Crystal	Space group	Functional	Unit cell volume (8 atoms) [Å³]	Volume per atom [Å³]
MgCdTe₂	Pmn2₁, No. 31	HSE	276.1	34.52